Simulation summary

A Sn-on-Ga substitution in Rh2O3(II)-type gallium sesquioxide (under the most favorable growth conditions for the defect) was studied in r2SCAN with HSE06 band edges, where its formation energy with Fermi level at valence band top (charge +1) equals -2.12 eV and its formation energy with Fermi level at valence band top (charge 0) equals 2.17 eV.